compound, space group, functional, cell volume (hexagonal axes) [Å³], number of atoms in the cell
rhombohedral Na3PtGa3O8, R-3m, r2SCAN, 499.9, 45